Computed values

r2SCAN gives B₃FeW₃ in Cmcm, no. 63 (remark: metallic, and in good metals electrons carry most of the heat) a B/G of 1.67, a longitudinal sound velocity vL of 6.43 km s⁻¹, a shear wave velocity of 3.71 km s⁻¹, a vm of 4.12 km s⁻¹, a characteristic Debye temperature Θ of 563 K and a minimal lattice thermal conductivity (k_min) of 1.6 W/m·K.

r2SCAN gives La₂N₅TiV in Cmc2₁, no. 36 a B/G of 2.24, a longitudinal sound velocity vL of 6.11 km s⁻¹, a shear wave velocity of 3.23 km s⁻¹, a vm of 3.61 km s⁻¹, a characteristic Debye temperature Θ of 450 K and a minimal lattice thermal conductivity (k_min) of 1.2 W/m·K.

r2SCAN+rVV10 predicts that Br₆GeMg₂ in P-31m, no. 162 has a B/G of 1.82, a longitudinal sound velocity vL of 2.98 km s⁻¹, a shear wave velocity of 1.68 km s⁻¹, a vm of 1.87 km s⁻¹, a characteristic Debye temperature Θ of 184 K and a minimal lattice thermal conductivity (k_min) of 0.39 W/m·K.

r2SCAN+rVV10 predicts that Ga₂Te₃ in P2₁/c, no. 14 has a B/G of 1.92, a longitudinal sound velocity vL of 2.47 km s⁻¹, a shear wave velocity of 1.37 km s⁻¹, a vm of 1.52 km s⁻¹, a characteristic Debye temperature Θ of 142 K and a minimal lattice thermal conductivity (k_min) of 0.28 W/m·K. In the lab, Ga2Te3 (zinc-blende, F-43m) shows a Debye temperature of 245 K (polycrystal, from elastic constants, sound velocities).

r2SCAN gives AgScSe₃Sr in C2/m, no. 12 a B/G of 2.17, a longitudinal sound velocity vL of 4.17 km s⁻¹, a shear wave velocity of 2.23 km s⁻¹, a vm of 2.49 km s⁻¹, a characteristic Debye temperature Θ of 254 K and a minimal lattice thermal conductivity (k_min) of 0.57 W/m·K.

r2SCAN gives GaTi₂ in P6₃/mmc, no. 194 (remark: metallic, and in good metals electrons carry most of the heat) a B/G of 1.67, a longitudinal sound velocity vL of 6.14 km s⁻¹, a shear wave velocity of 3.54 km s⁻¹, a vm of 3.93 km s⁻¹, a characteristic Debye temperature Θ of 463 K and a minimal lattice thermal conductivity (k_min) of 1.2 W/m·K.

r2SCAN+U gives Rb2MnF5 in P4/mmm a B/G of 1.84, a longitudinal sound velocity vL of 3.47 km s⁻¹, a shear wave velocity of 1.95 km s⁻¹, a vm of 2.17 km s⁻¹, a characteristic Debye temperature Θ of 243 K and a minimal lattice thermal conductivity (k_min) of 0.58 W/m·K.

r2SCAN gives PtRh₂Te₂ in Ibam, no. 72 (remark: metallic, and in good metals electrons carry most of the heat) a B/G of 3.15, a longitudinal sound velocity vL of 4.22 km s⁻¹, a shear wave velocity of 1.99 km s⁻¹, a vm of 2.24 km s⁻¹, a characteristic Debye temperature Θ of 251 K and a minimal lattice thermal conductivity (k_min) of 0.65 W/m·K.

r2SCAN gives YbPdAl in Pnma (remark: metallic, and in good metals electrons carry most of the heat) a B/G of 2.73, a longitudinal sound velocity vL of 3.89 km s⁻¹, a shear wave velocity of 1.93 km s⁻¹, a vm of 2.17 km s⁻¹, a characteristic Debye temperature Θ of 239 K and a minimal lattice thermal conductivity (k_min) of 0.59 W/m·K.

r2SCAN gives Al₃RhS₆ in R-3, no. 148 a B/G of 1.61, a longitudinal sound velocity vL of 6.70 km s⁻¹, a shear wave velocity of 3.91 km s⁻¹, a vm of 4.34 km s⁻¹, a characteristic Debye temperature Θ of 497 K and a minimal lattice thermal conductivity (k_min) of 1.2 W/m·K.

r2SCAN gives BaGa₂MgRu in P4/mmm, no. 123 (remark: metallic, and in good metals electrons carry most of the heat) a B/G of 1.83, a longitudinal sound velocity vL of 4.60 km s⁻¹, a shear wave velocity of 2.59 km s⁻¹, a vm of 2.88 km s⁻¹, a characteristic Debye temperature Θ of 298 K and a minimal lattice thermal conductivity (k_min) of 0.66 W/m·K.

r2SCAN gives Ta3CoN in P-1 (remark: metallic, and in good metals electrons carry most of the heat) a B/G of 2.32, a longitudinal sound velocity vL of 5.19 km s⁻¹, a shear wave velocity of 2.72 km s⁻¹, a vm of 3.04 km s⁻¹, a characteristic Debye temperature Θ of 379 K and a minimal lattice thermal conductivity (k_min) of 1.0 W/m·K.

r2SCAN+rVV10 gives Ag2BiSbTe4 in P2/m (remark: metallic, and in good metals electrons carry most of the heat) a B/G of 2.67, a longitudinal sound velocity vL of 3.30 km s⁻¹, a shear wave velocity of 1.65 km s⁻¹, a vm of 1.85 km s⁻¹, a characteristic Debye temperature Θ of 180 K and a minimal lattice thermal conductivity (k_min) of 0.39 W/m·K.

r2SCAN predicts that BN₃Sr₃ in P4/mmm, no. 123 has a B/G of 3.44, a longitudinal sound velocity vL of 4.85 km s⁻¹, a shear wave velocity of 2.22 km s⁻¹, a vm of 2.50 km s⁻¹, a characteristic Debye temperature Θ of 286 K and a minimal lattice thermal conductivity (k_min) of 0.77 W/m·K.

r2SCAN predicts that Cu₆InY₁₂ in Im-3, no. 204 (remark: metallic, and in good metals electrons carry most of the heat) has a B/G of 1.91, a longitudinal sound velocity vL of 4.31 km s⁻¹, a shear wave velocity of 2.39 km s⁻¹, a vm of 2.66 km s⁻¹, a characteristic Debye temperature Θ of 270 K and a minimal lattice thermal conductivity (k_min) of 0.58 W/m·K.

r2SCAN gives AlPd₃Y₃ in Cmcm, no. 63 (remark: metallic, and in good metals electrons carry most of the heat) a B/G of 3.62, a longitudinal sound velocity vL of 4.34 km s⁻¹, a shear wave velocity of 1.95 km s⁻¹, a vm of 2.20 km s⁻¹, a characteristic Debye temperature Θ of 235 K and a minimal lattice thermal conductivity (k_min) of 0.59 W/m·K.

r2SCAN predicts that AuInLu in P-62m, no. 189 (remark: metallic, and in good metals electrons carry most of the heat) has a B/G of 2.18, a longitudinal sound velocity vL of 3.60 km s⁻¹, a shear wave velocity of 1.92 km s⁻¹, a vm of 2.14 km s⁻¹, a characteristic Debye temperature Θ of 229 K and a minimal lattice thermal conductivity (k_min) of 0.53 W/m·K.

r2SCAN+rVV10 predicts that I₃Sc in R-3, no. 148 has a B/G of 1.50, a longitudinal sound velocity vL of 2.42 km s⁻¹, a shear wave velocity of 1.44 km s⁻¹, a vm of 1.59 km s⁻¹, a characteristic Debye temperature Θ of 141 K and a minimal lattice thermal conductivity (k_min) of 0.26 W/m·K.

r2SCAN gives N₃Sr₂V in Cmcm, no. 63 a B/G of 2.15, a longitudinal sound velocity vL of 5.91 km s⁻¹, a shear wave velocity of 3.17 km s⁻¹, a vm of 3.54 km s⁻¹, a characteristic Debye temperature Θ of 411 K and a minimal lattice thermal conductivity (k_min) of 1.0 W/m·K.

r2SCAN+U predicts that CaCoLa₂O₆ in P-1, no. 2 has a B/G of 2.70, a longitudinal sound velocity vL of 5.83 km s⁻¹, a shear wave velocity of 2.90 km s⁻¹, a vm of 3.26 km s⁻¹, a characteristic Debye temperature Θ of 414 K and a minimal lattice thermal conductivity (k_min) of 1.2 W/m·K.

r2SCAN+rVV10 predicts that Mg2Ga2Se2S3 in P-3m1 has a B/G of 1.73, a longitudinal sound velocity vL of 4.45 km s⁻¹, a shear wave velocity of 2.54 km s⁻¹, a vm of 2.83 km s⁻¹, a characteristic Debye temperature Θ of 303 K and a minimal lattice thermal conductivity (k_min) of 0.69 W/m·K.

r2SCAN+U gives CaMnO₇P₂ in P-1, no. 2 a B/G of 1.76, a longitudinal sound velocity vL of 5.99 km s⁻¹, a shear wave velocity of 3.40 km s⁻¹, a vm of 3.78 km s⁻¹, a characteristic Debye temperature Θ of 494 K and a minimal lattice thermal conductivity (k_min) of 1.4 W/m·K.

r2SCAN+rVV10 gives PSe₃Sn₄ in I4/mmm, no. 139 (remark: metallic, and in good metals electrons carry most of the heat) a B/G of 2.22, a longitudinal sound velocity vL of 3.99 km s⁻¹, a shear wave velocity of 2.12 km s⁻¹, a vm of 2.37 km s⁻¹, a characteristic Debye temperature Θ of 240 K and a minimal lattice thermal conductivity (k_min) of 0.53 W/m·K.

r2SCAN predicts that Au₃In₂Sn₂ in C2/m, no. 12 (remark: metallic, and in good metals electrons carry most of the heat) has a B/G of 4.13, a longitudinal sound velocity vL of 2.82 km s⁻¹, a shear wave velocity of 1.21 km s⁻¹, a vm of 1.37 km s⁻¹, a characteristic Debye temperature Θ of 141 K and a minimal lattice thermal conductivity (k_min) of 0.35 W/m·K.